Simulation summary

We ran r2SCAN+rVV10 on Gd2IrTe (space group No. 62) and found that its G is 34 GPa and its elastic modulus is 90 GPa.
When ZrNiIrAl (space group F-43m) is calculated with r2SCAN, the G is 66.8 GPa, the elastic modulus is 180 GPa, the transverse contraction ratio is 0.34, the ρ_calc is 10.1 g/cc, the hydrostatic bulk modulus is 192 GPa and the elastic anisotropy index Aᵁ is 0.83.
When Ni10Pd6B (space group No. 229) is calculated with r2SCAN, the G is 53 GPa and the elastic modulus is 145 GPa.
When monazite-type terbium(III) phosphate is calculated with r2SCAN, the G is 68.6 GPa, the elastic modulus is 177 GPa, the transverse contraction ratio is 0.29, the ρ_calc is 6.16 g/cc, the hydrostatic bulk modulus is 138 GPa and the elastic anisotropy index Aᵁ is 0.32.
When BaZnOS (space group P3m1) is calculated with r2SCAN, the G is 24.3 GPa, the elastic modulus is 64.5 GPa, the transverse contraction ratio is 0.33, the ρ_calc is 4.86 g/cc, the hydrostatic bulk modulus is 62.8 GPa and the elastic anisotropy index Aᵁ is 1.4.
We ran r2SCAN+rVV10 on BaAu2SiTe4 (space group No. 23) and found that its G is 9.8 GPa, its elastic modulus is 26.2 GPa, its transverse contraction ratio is 0.35, its ρ_calc is 6.85 g/cc, its hydrostatic bulk modulus is 26.3 GPa and its elastic anisotropy index Aᵁ is 2.5.
We ran r2SCAN on Zr2CoGe2 (space group C2/m) and found that its G is 89 GPa and its elastic modulus is 222 GPa.
When Sr8AuGa2 (space group No. 12) is calculated with r2SCAN, the G is 11.4 GPa, the elastic modulus is 28.7 GPa, the transverse contraction ratio is 0.26, the ρ_calc is 4.13 g/cc, the hydrostatic bulk modulus is 19.1 GPa and the elastic anisotropy index Aᵁ is 0.99.
When Sr6Te5Se (space group C2/m) is calculated with r2SCAN+rVV10, the G is 24.3 GPa, the elastic modulus is 60.0 GPa, the transverse contraction ratio is 0.24, the ρ_calc is 4.79 g/cc, the hydrostatic bulk modulus is 37.9 GPa and the elastic anisotropy index Aᵁ is 0.92.
We ran r2SCAN+rVV10 on Cs2MgFe(CN)6 (space group Fm-3m) and found that its G is 18 GPa and its elastic modulus is 49 GPa.
When PdH2S4O14 (space group P21/c) is calculated with r2SCAN+rVV10, the G is 14 GPa and the elastic modulus is 35 GPa.
When S2Br2 (space group Aea2) is calculated with r2SCAN+rVV10, the G is 6.8 GPa, the elastic modulus is 16.7 GPa, the transverse contraction ratio is 0.24, the ρ_calc is 3.26 g/cc, the hydrostatic bulk modulus is 10.2 GPa and the elastic anisotropy index Aᵁ is 0.59.
We ran r2SCAN on La4YAg5 (space group No. 123) and found that its G is 19.4 GPa, its elastic modulus is 52.2 GPa, its transverse contraction ratio is 0.35, its ρ_calc is 7.29 g/cc, its hydrostatic bulk modulus is 57.4 GPa and its elastic anisotropy index Aᵁ is 0.35.
We ran r2SCAN+U on BaVOF4 (space group Fdd2) and found that its G is 25 GPa and its elastic modulus is 64 GPa.
We ran r2SCAN+rVV10 on TlZnInCl4 (space group P21/m) and found that its G is 5.4 GPa, its elastic modulus is 14.8 GPa, its transverse contraction ratio is 0.36, its ρ_calc is 4.52 g/cc, its hydrostatic bulk modulus is 17.9 GPa and its elastic anisotropy index Aᵁ is 5.0.
When Ba3Si2As4 (space group No. 15) is calculated with r2SCAN+rVV10, the G is 25.8 GPa, the elastic modulus is 64.5 GPa, the transverse contraction ratio is 0.25, the ρ_calc is 4.69 g/cc, the hydrostatic bulk modulus is 43.1 GPa and the elastic anisotropy index Aᵁ is 0.87.
We ran r2SCAN+U on Cu8HgMn7O16 (space group No. 2) and found that its G is 38 GPa and its elastic modulus is 104 GPa.
When LaOSe (space group No. 14) is calculated with r2SCAN, the G is 32 GPa and the elastic modulus is 84 GPa.
We ran r2SCAN on YCu6Si2 (space group No. 123) and found that its G is 61.3 GPa, its elastic modulus is 160 GPa, its transverse contraction ratio is 0.30, its ρ_calc is 7.04 g/cc, its hydrostatic bulk modulus is 135 GPa and its elastic anisotropy index Aᵁ is 1.2.
We ran r2SCAN on SrAgAl2 (space group No. 63) and found that its G is 29.5 GPa, its elastic modulus is 73.3 GPa, its transverse contraction ratio is 0.24, its ρ_calc is 4.38 g/cc, its hydrostatic bulk modulus is 45.2 GPa and its elastic anisotropy index Aᵁ is 0.72.
We ran r2SCAN on Sr2Pd3O8 (space group R-3m) and found that its G is 40.5 GPa, its elastic modulus is 109 GPa, its transverse contraction ratio is 0.35, its ρ_calc is 5.69 g/cc, its hydrostatic bulk modulus is 119 GPa and its elastic anisotropy index Aᵁ is 0.54.
We ran r2SCAN on barium diazide (Ba(N3)2) (space group No. 11) and found that its G is 12 GPa and its elastic modulus is 34 GPa.
We ran r2SCAN on Sc5In4Al (space group P4/mmm) and found that its G is 44.2 GPa, its elastic modulus is 111 GPa, its transverse contraction ratio is 0.25, its ρ_calc is 5.45 g/cc, its hydrostatic bulk modulus is 73.9 GPa and its elastic anisotropy index Aᵁ is 0.88.
When CuZn2GaO4 (space group No. 31) is calculated with r2SCAN, the G is 35 GPa and the elastic modulus is 97 GPa.